Calculated properties

DFT-r2SCAN run on La2MnZnAs2O2 in P-4m2 finished: mean phonon frequency (La) = 132 cm-1, mean phonon frequency (Mn) = 169 cm-1, mean phonon frequency (Zn) = 136 cm-1, mean phonon frequency (As) = 151 cm-1, mean phonon frequency (O) = 365 cm-1
DFT-r2SCAN run on Ir2MgRh3 in C2/m, 193Ir nuclear gamma resonance (NGR) spectrum finished: isomer shift against Ir metal (Ir) = 0.50 mm/s
DFT-r2SCAN run on Sn2Pb4SiO8 in I-4m2 finished: electron effective mass = 0.48 electron masses
DFT-r2SCAN run on Cu3MgTe4 in P-43m finished: states at the Fermi level per eV per atom of its element (Cu 3d) = 0.35, states at the Fermi level per eV per atom of its element (Te 5s) = 0.009, states at the Fermi level per eV per atom of its element (Te 5p) = 0.86